Calculated properties

formula; symmetry; case; functional; result
Tl2ZnF4; I4/mmm; +2% biaxial strain in the (001) plane, other dimensions held; HSE06+BSE; "electron–hole binding energy of the lowest direct excitonic state 0.678 eV; photon energy at which the absorption coefficient reaches 10 μm⁻¹ 4.381 eV; reflectance at 589 nm 11.29 %; 589 nm refractive index 2.012"
CsHgInBr6; P312, no. 149; -; HSE06+BSE; "electron–hole binding energy of the lowest direct excitonic state 0.988 eV; E_opt (first bright exciton) 2.393 eV"